Calculated properties

## Ag6SiO4(SO4) [I41/amd], (101) surface, ending in half a plane of Ag2O2 over 2 O
r²SCAN results
average surface stress (f_xx + f_yy)/2 (positive in tension): 0.6 N/m